Simulation summary

Compound & Symmetry & Theory & Remark & Net moment per formula unit [μB] \\
\hline
tetragonal ErRh2B2C & I4/mmm, no. 139 & r²SCAN & 4f moments left out & 0.00 \\
hexagonal TiNb$_{3}$S$_{6}$ & P6$_{3}$22 & r²SCAN & the magnetic order is undecided & 1.0 \\